Within r2SCAN+U, elpasolite FeNaRb2F6 (at 300 kelvin) is found to have a force from third-order IFCs as % of that from second-order IFCs at classical thermal displacements of 25, a percent of heat-carrying phonon scattering due to four-phonon processes of 18 and a 100 × κC/(κP + κC) of 13.
fergusonite-type TaEuO4 (at 300 kelvin) was studied in DFT (r2SCAN), where its force from third-order IFCs as % of that from second-order IFCs at classical thermal displacements equals 15, its percent of heat-carrying phonon scattering due to four-phonon processes equals 5 and its 100 × κC/(κP + κC) equals 6.
FeMnOTe [#11] (at 300 kelvin) was studied in DFT (r2SCAN), where its force from third-order IFCs as % of that from second-order IFCs at classical thermal displacements equals 21, its percent of heat-carrying phonon scattering due to four-phonon processes equals 12 and its 100 × κC/(κP + κC) equals 5.
GdKS2 [#166] (at 600 kelvin) was studied in r2SCAN+rVV10, where its force from third-order IFCs as % of that from second-order IFCs at classical thermal displacements equals 28, its percent of heat-carrying phonon scattering due to four-phonon processes equals 13 and its 100 × κC/(κP + κC) equals 4.